{"compound": "Li₄Hg₂₉Mn₂Se₃₂", "space_group": "Cmm2", "system": "(001) facet", "method": "r²SCAN+rVV10", "surface energy [J/m²]": 0.36}
{"compound": "K₂TlP₇", "space_group": "Cc", "system": "(201̄) facet", "method": "r²SCAN+rVV10", "remark": "may be polar", "surface energy [J/m²]": 0.41}
{"compound": "Au₅Ag₄Ge", "space_group": "P4/mmm", "system": "(101) facet, 5.7 Å thick film", "method": "PET-OMat-S (machine-learned potential)", "surface energy [J/m²]": 0.68}
{"compound": "CeYb₃S₆", "space_group": "P2₁/m", "system": "(103̄) facet, outermost layer S, subsurface 2 S", "method": "r²SCAN+rVV10", "surface energy [J/m²]": 0.77}
{"compound": "Y₄ZnC₂Bi", "space_group": "P6̄m2", "system": "(112̄0) facet, 9.1 Å thick film", "method": "MACE-MPA-0 (machine-learned potential)", "surface energy [J/m²]": 0.92}
{"compound": "Sr₂BeO₃", "space_group": "C2/c", "system": "(130) facet", "method": "r²SCAN+rVV10", "surface energy [J/m²]": 0.88}
{"compound": "TbPt₄In", "space_group": "F4̄3m", "system": "(110) facet, outermost layer a half-occupied layer of Pt, subsurface TbPt₂In", "method": "DFT (r2SCAN)", "surface energy [J/m²]": 1.41}
{"compound": "Gd3MgO", "space_group": "Pm-3m", "system": "(110) surface", "method": "DFT (r2SCAN)", "surface energy [J/m²]": 0.99}